{"formula": "B in place of Si at the interface of CoSi2(111) on Si(111), type A", "case": "1.95×10¹⁴ per cm²", "xc": "r2SCAN", "remark": "another sort of site lies lower; a nearly equal site gives another shift; the Fermi level reaches a band edge; a lone dopant may differ; an idealized interface; this method failed its lab check", "n-type Schottky barrier Φ_Bn [eV]": 0.76, "Φ_Bp [eV]": 0.01}
{"formula": "Fm-3m Al(111) on Ibam Ba2ZnBi2(010)", "xc": "r2SCAN+rVV10 with HSE06 band edges", "remark": "this method failed a lab check: a barrier's change between two metals on one substrate", "barrier height Φ_Bn [eV]": 0.213, "barrier height Φ_Bp [eV]": -0.181}